r2SCAN+rVV10 predicts that amorphous Ge44Se24Te32 (remark: a learned potential made the glass) has a harmonic heat capacity (500 K) of 0.268 J/(g K) and a harmonic heat capacity (600 K) of 0.269 J/(g K).
r2SCAN+rVV10 gives amorphous Zr54Hf27Ti19 oxide (remark: a learned potential made the glass) a harmonic heat capacity (100 K) of 0.157 J/(g K), a harmonic heat capacity (150 K) of 0.246 J/(g K), a harmonic heat capacity (200 K) of 0.316 J/(g K), a harmonic heat capacity (250 K) of 0.368 J/(g K), a harmonic heat capacity (300 K) of 0.406 J/(g K) and a harmonic heat capacity (400 K) of 0.454 J/(g K).
r2SCAN+rVV10 gives amorphous C0.54Si0.46 (ρ = 2.310 g/cm³) (remark: a learned potential made the glass) a harmonic heat capacity (500 K) of 1.04 J/(g K) and a harmonic heat capacity (600 K) of 1.11 J/(g K).
r²SCAN gives amorphous Fe85.4B13.2Hf1.4 (remark: a learned potential made the glass) a harmonic heat capacity (500 K) of 0.467 J/(g K) and a harmonic heat capacity (600 K) of 0.474 J/(g K).
r2SCAN+rVV10 gives amorphous Ti0.59Al0.29Ta0.12O1.915 (remark: a learned potential made the glass) a harmonic heat capacity (100 K) of 0.200 J/(g K), a harmonic heat capacity (150 K) of 0.329 J/(g K), a harmonic heat capacity (200 K) of 0.435 J/(g K), a harmonic heat capacity (250 K) of 0.518 J/(g K), a harmonic heat capacity (300 K) of 0.581 J/(g K) and a harmonic heat capacity (400 K) of 0.664 J/(g K).
r2SCAN+rVV10 predicts that amorphous Ge25Se53Si8Te14 (remark: a learned potential made the glass) has a harmonic heat capacity (100 K) of 0.207 J/(g K), a harmonic heat capacity (150 K) of 0.248 J/(g K), a harmonic heat capacity (200 K) of 0.270 J/(g K), a harmonic heat capacity (250 K) of 0.283 J/(g K), a harmonic heat capacity (300 K) of 0.291 J/(g K) and a harmonic heat capacity (400 K) of 0.299 J/(g K).
r2SCAN+rVV10 predicts that amorphous Mg0.29Zn0.29Ga0.23Hf0.19O1.305 (remark: a learned potential made the glass) has a harmonic heat capacity (500 K) of 0.533 J/(g K) and a harmonic heat capacity (600 K) of 0.550 J/(g K).
r2SCAN+rVV10 predicts that amorphous Ta88Sc12 oxide (remark: a learned potential made the glass) has a harmonic heat capacity (100 K) of 0.132 J/(g K), a harmonic heat capacity (150 K) of 0.194 J/(g K), a harmonic heat capacity (200 K) of 0.242 J/(g K), a harmonic heat capacity (250 K) of 0.279 J/(g K), a harmonic heat capacity (300 K) of 0.307 J/(g K) and a harmonic heat capacity (400 K) of 0.344 J/(g K).
r2SCAN+rVV10 gives amorphous Se29Si48Te23 (remark: a learned potential made the glass) a harmonic heat capacity (100 K) of 0.204 J/(g K), a harmonic heat capacity (150 K) of 0.259 J/(g K), a harmonic heat capacity (200 K) of 0.296 J/(g K), a harmonic heat capacity (250 K) of 0.319 J/(g K), a harmonic heat capacity (300 K) of 0.335 J/(g K) and a harmonic heat capacity (400 K) of 0.352 J/(g K).
r2SCAN+rVV10 predicts that amorphous Ge0.51Ti0.49O2 (remark: a learned potential made the glass) has a harmonic heat capacity (100 K) of 0.228 J/(g K), a harmonic heat capacity (150 K) of 0.348 J/(g K), a harmonic heat capacity (200 K) of 0.442 J/(g K), a harmonic heat capacity (250 K) of 0.516 J/(g K), a harmonic heat capacity (300 K) of 0.574 J/(g K) and a harmonic heat capacity (400 K) of 0.651 J/(g K).
r2SCAN+rVV10 gives amorphous Al0.85Hf0.15O1.575 (remark: a learned potential made the glass) a harmonic heat capacity (500 K) of 0.721 J/(g K) and a harmonic heat capacity (600 K) of 0.758 J/(g K).
r²SCAN gives amorphous Ta0.4W0.4Si0.1C0.1 (remark: a learned potential made the glass) a harmonic heat capacity (500 K) of 0.160 J/(g K) and a harmonic heat capacity (600 K) of 0.162 J/(g K).
r2SCAN+rVV10 gives amorphous Hf0.68Al0.17Si0.15OxNy (N/(N+O) = 0.5) (remark: a learned potential made the glass) a harmonic heat capacity (500 K) of 0.356 J/(g K) and a harmonic heat capacity (600 K) of 0.371 J/(g K).
r2SCAN+rVV10 predicts that amorphous Si59Mg41 oxide (remark: a learned potential made the glass) has a harmonic heat capacity (100 K) of 0.274 J/(g K), a harmonic heat capacity (150 K) of 0.446 J/(g K), a harmonic heat capacity (200 K) of 0.587 J/(g K), a harmonic heat capacity (250 K) of 0.700 J/(g K), a harmonic heat capacity (300 K) of 0.792 J/(g K) and a harmonic heat capacity (400 K) of 0.925 J/(g K).
r2SCAN+rVV10 gives amorphous Sn0.65In0.29W0.06O1.915 (remark: a learned potential made the glass) a harmonic heat capacity (100 K) of 0.156 J/(g K), a harmonic heat capacity (150 K) of 0.230 J/(g K), a harmonic heat capacity (200 K) of 0.288 J/(g K), a harmonic heat capacity (250 K) of 0.331 J/(g K), a harmonic heat capacity (300 K) of 0.363 J/(g K) and a harmonic heat capacity (400 K) of 0.404 J/(g K).
r2SCAN+rVV10 predicts that amorphous Se0.5Te0.5 (remark: a learned potential made the glass) has a harmonic heat capacity (500 K) of 0.239 J/(g K) and a harmonic heat capacity (600 K) of 0.240 J/(g K).